DFT results

With DFT (r2SCAN), we obtain for Na3VO4·3H2O (space group R3) an electron DOS effective mass of 10 m_0, a N_c at 300 K of 8.5e+20 per cm³, a gap to the next-higher conduction band of 0.00 eV, an effective hole mass of 12 m_0, a m_dh* of 21 m_0 and a 300 K effective density of valence-band states N_V of 2.3e+21 per cm³. With r²SCAN+U+rVV10, we obtain for C12H18Fe3N4O18 (space group P-1) an electron DOS effective mass of 4.3 m_0, a N_c at 300 K of 2.2e+20 per cm³, an E(next same-spin CB) − E(lowest CB) of 0.16 eV, an energy of the opposite-spin conduction band minimum above the CBM of 0.01 eV, an effective hole mass of 6.8 m_0 and a m_dh* of 11 m_0. With r²SCAN+rVV10, we obtain for Sc2Te3 (space group P-31c) an electron DOS effective mass of 2.9 m_0, a N_c at 300 K of 1.3e+20 per cm³, a gap to the next-higher conduction band of 0.00 eV, an effective hole mass of 0.28 m_0, a m_dh* of 0.49 m_0 and a 300 K effective density of valence-band states N_V of 8.5e+18 per cm³. With r²SCAN+U, we obtain for ordered Ba0.25Sr0.75CoO3 (space group #1) an electron DOS effective mass of 4.8 m_0, a N_c at 300 K of 2.6e+20 per cm³, an E(next same-spin CB) − E(lowest CB) of 0.02 eV, an energy of the opposite-spin conduction band minimum above the CBM of 0.08 eV, an effective hole mass of 4.6 m_0 and a m_dh* of 3.0 m_0. With DFT (r2SCAN), we obtain for Tb2Si2O7 (space group P-1) an electron DOS effective mass of 0.57 m_0, a N_c at 300 K of 1.1e+19 per cm³, a gap to the next-higher conduction band of 0.33 eV, an effective hole mass of 15 m_0, a m_dh* of 8.4 m_0 and a 300 K effective density of valence-band states N_V of 6.1e+20 per cm³. With DFT (r2SCAN), we obtain for AgCdAlF6 (space group #163) an electron DOS effective mass of 0.54 m_0, a N_c at 300 K of 9.8e+18 per cm³, a gap to the next-higher conduction band of 1.39 eV, an effective hole mass of 7.6 m_0, a m_dh* of 26 m_0 and a 300 K effective density of valence-band states N_V of 3.3e+21 per cm³. With r²SCAN+rVV10, we obtain for C6H10N20O6 (space group #2) an electron DOS effective mass of 12 m_0, a N_c at 300 K of 1.1e+21 per cm³, a gap to the next-higher conduction band of 0.06 eV, an effective hole mass of 11 m_0, a m_dh* of 9.1 m_0 and a 300 K effective density of valence-band states N_V of 6.8e+20 per cm³. Calculations on Ni3GeS4 (space group #5) with DFT (r2SCAN) yield an electron DOS effective mass of 4.1 m_0, a N_c at 300 K of 2.1e+20 per cm³, an E(next same-spin CB) − E(lowest CB) of 0.09 eV, an effective hole mass of 1.2 m_0, a m_dh* of 1.5 m_0 and a 300 K effective density of valence-band states N_V of 4.6e+19 per cm³.